{"compound": "VNb5Ta2", "space_group": "I4/mmm, tetragonal", "method": "DFT (r2SCAN)", "plasma frequency [eV]": 4.70, "rms Fermi velocity [×10⁵ m/s]": 3.43, "resistivity times mean free path [×10⁻¹⁶ Ω m²]": 8.62, "lowest plasma frequency [eV]": 4.47, "highest plasma frequency [eV]": 5.14, "resistivity times mean free path along best axis [×10⁻¹⁶ Ω m²]": 7.51}
{"compound": "SnZn2O4", "space_group": "R-3, rhombohedral", "method": "hybrid DFT (HSE06)", "volume [Å³/atom]": 13.1}
{"compound": "Ga2AuRh4Cr", "space_group": "P4/mmm, tetragonal", "method": "DFT (r2SCAN)", "remark": "metallic, and in good metals electrons carry most of the heat", "bulk over shear modulus": 2.70, "longitudinal sound speed [km/s]": 5.12, "transverse sound speed [km/s]": 2.55, "mean sound speed [km/s]": 2.86, "Debye temperature [K]": 352, "minimum lattice thermal conductivity [W/(m K)]": 0.97}
{"compound": "Ca3LaAu2", "space_group": "Pmc21", "method": "DFT (r2SCAN)", "elastic constant (C11) [GPa]": 59.2, "elastic constant (C12) [GPa]": 28.5, "elastic constant (C13) [GPa]": 37.5, "elastic constant (C22) [GPa]": 34.1, "elastic constant (C23) [GPa]": 26.6, "elastic constant (C33) [GPa]": 48.3}
{"compound": "CuAuCrO5", "space_group": "P21/m", "method": "r²SCAN+U", "largest atomic moment [μB]": 0.85, "magnetisation [T]": 0.00, "lead of parallel spins over the best other order [meV per magnetic atom]": -12}
{"compound": "InCu10Ca", "space_group": "Pmmm, orthorhombic", "method": "DFT (r2SCAN)", "volume [Å³/atom]": 14.3}
{"compound": "ZnCo3", "space_group": "R-3m, rhombohedral", "system": "(11-20) surface plane, 3.8 Å film", "method": "PBEsol+DMFT", "largest lasting moment of a d shell in the paramagnet [μB]": 1.297, "largest instantaneous moment of a d shell [μB]": 1.766, "mass enhancement of the quasiparticles": 3.177}
{"compound": "SmNbN2", "space_group": "Pnma", "system": "(110) surface", "method": "DFT (r2SCAN)", "surface energy [J/m2]": 1.67}
{"compound": "V2SiO4", "space_group": "Fd-3m, cubic", "method": "r²SCAN+U", "energy of formation [eV/atom]": -2.61}
{"compound": "Hf7MgO6N6", "space_group": "Pa-3, cubic", "method": "hybrid DFT (HSE06)", "calculated band gap [eV]": 3.23}
{"compound": "2H-ScCuO2", "space_group": "P63/mmc, hexagonal", "method": "r²SCANh", "remark": "without LO-TO splitting", "top optical phonon [cm-1]": 756}
{"compound": "MgCu2SiSe2S2", "space_group": "C2, monoclinic", "method": "hybrid DFT (HSE06)", "lattice thermal conductivity along a at 300 K by the Boltzmann equation in HSE06 [W/(m K)]": 4.24, "lattice thermal conductivity along b at 300 K by the Boltzmann equation in HSE06 [W/(m K)]": 4.19, "lattice thermal conductivity along c at 300 K by the Boltzmann equation in HSE06 [W/(m K)]": 4.41, "free path beyond which half of the heat is carried at 300 K by the Boltzmann equation in HSE06 [nm]": 124.4, "mean lattice thermal conductivity with one isotope of each element at 300 K by the Boltzmann equation in HSE06 [W/(m K)]": 4.24, "share of the heat-carrying phonons' scattering that is by four-phonon collisions at 300 K by the Boltzmann equation in HSE06 [%]": 12.7}
{"compound": "Sn4Cu2In", "space_group": "R-3m, rhombohedral", "method": "BEEF-vdW", "remark": "doubtful: it includes the strain energy of another functional's geometry", "energy of formation [eV/atom]": 0.07}
{"compound": "In2(N2H6)F8·2H2O", "space_group": "P-1", "method": "hybrid DFT (HSE06)", "calculated least direct gap [eV]": 7.26, "calculated band gap with spin-orbit coupling [eV]": 7.20}
{"compound": "AlRh2Mg2", "space_group": "P4/mbm, tetragonal", "system": "(100) surface plane, 6.3 Å film", "method": "DFT (PBEsol)", "density of states within about 0.2 eV of the Fermi level [states/eV per atom]": 0.465}
{"compound": "Ga4Sb3As", "space_group": "I-42m, tetragonal", "system": "Ce substituting for Ga (Ce_{Ga}), in the growth that favours it most", "method": "r²SCAN+rVV10 with HSE06 band edges", "formation energy with Fermi level in mid gap [eV]": 2.70}
{"compound": "Ga4InP2Sb3", "space_group": "R3m, rhombohedral", "system": "(11-20) surface plane, 8.4 Å film", "method": "SG4", "surface electron affinity [eV]": 3.87}
{"compound": "PdVTa", "space_group": "P4mm, tetragonal", "system": "at 3 GPa", "method": "DFT-LDA", "calculated band gap [eV]": 0.00}
{"compound": "CrY2B6", "space_group": "Pbam, orthorhombic", "method": "DFT (r2SCAN)", "nearest neighbours (B–B) [Å]": 1.72, "nearest neighbours (Cr–B) [Å]": 2.33, "nearest neighbours (Y–B) [Å]": 2.58}
{"compound": "BiCrVTi5", "space_group": "Amm2, orthorhombic", "method": "DFT (r2SCAN)", "shear modulus [GPa]": 45, "Young's modulus [GPa]": 118}
{"compound": "Cr5La5O14", "space_group": "C2/c, monoclinic", "method": "hybrid DFT (HSE06)", "energy of formation [eV/atom]": -2.96}
{"compound": "ZnS0.375Se0.625/Al0.875Ga0.125P0.6875Sb0.3125 heterojunction, coherently strained to (110)-oriented Ge", "method": "HSE06 + spin-orbit coupling", "hole barrier from the first layer into the second [eV]": -1.091, "calculated first layer's gap [eV]": 2.409, "calculated second layer's gap [eV]": 1.432}
{"compound": "Bi4RuI2", "space_group": "I4/m, tetragonal", "system": "electron carriers", "method": "r²SCAN + spin-orbit coupling", "remark": "The undoped crystal's own electrons and holes change the coefficient by 10 μV/K or more up to 10¹⁸ per cm³ at 600 K and up to 10¹⁹ at 900 K, and the second set's often at heavier doping and lower temperature too. Those values hang on the gap, and on giving electrons and holes the same relaxation time. r2SCAN usually makes a gap too narrow. HSE06 gives these bands a gap of 0.83 eV", "Seebeck coefficient at 900 K (doping 1e+18 per cm³) [μV/K]": -312, "Seebeck coefficient at 900 K (doping 1e+19 per cm³) [μV/K]": -350, "Seebeck coefficient at 900 K (doping 1e+20 per cm³) [μV/K]": -274, "Seebeck coefficient at 900 K (doping 1e+21 per cm³) [μV/K]": -91}
{"compound": "InAlGa4Sc2O12", "space_group": "C2, monoclinic", "system": "+1% uniaxial strain along [100]", "method": "hybrid DFT (HSE06)", "calculated band gap [eV]": 4.48}